Calculations on MgCr2Pt9 [P4/mmm] with r²SCAN yield a net magnetic moment per formula unit of 0.00 μB.
With PBEsol, we obtain for Hf4NbN4 [I4/m] a magnetic moment per formula unit of 0.00 μB.
With r2SCAN+U, we obtain for FeO [Immm] (remark: the magnetic order is undecided) a magnetic moment of 0.00 μB per formula unit.
Calculations on trigonal LaY₂TiO₆ [P3m1, no. 156] with HSEsol (remark: another spin order may be lower) yield a net magnetic moment of 1.0 μB/formula unit.
Calculations on tetragonal BaSnN₂ [I4̄2d, no. 122] with r²SCAN yield a net magnetic moment of 0.00 μB/formula unit.
With r²SCAN, we obtain for PaTcGe [P-62m] a total magnetic moment per formula unit of 0.00 μB.
Calculations on orthorhombic CoRhBO₄ [Pnma, no. 62] with PBE+U yield a net magnetic moment per formula unit of 0.00 μB.
With r²SCAN, we obtain for inverse Heusler Ti₂CoGa a total spin moment of 2.0 μB per formula unit.
Calculations on TiP-type HfAs with r²SCAN yield a magnetic moment of 0.00 μB/formula unit.
With r2SCAN+rVV10, we obtain for LiAgGa2 [P4/mmm] a net magnetic moment of 0.00 μB/formula unit.
With HSE06, we obtain for cubic Cr₄AgCdSe₈ [F4̄3m, no. 216] a net moment of 11.2 μB per formula unit.
Calculations on CsCl-type RhMn with HSE12s (remark: other calculations of this phase find no net moment) yield a net magnetic moment per formula unit of 5.18 μB.
Calculations on Zr4AgIn3 [I4/mmm] with r²SCAN yield a total magnetic moment of 0.00 μB/formula unit.
Calculations on monoclinic BaSiP₂ [C2/c, no. 15] with r²SCAN yield a total magnetic moment of 0.00 μB/formula unit.
Calculations on tetragonal CoNi₂Li [P4/mmm, no. 123] with LDA (remark: another spin order may be lower) yield a total magnetic moment of 2.42 μB/formula unit.
Calculations on Na3Ni(CO3)(PO4) [P21/m] with r2SCAN+U yield a magnetic moment per formula unit of 0.00 μB.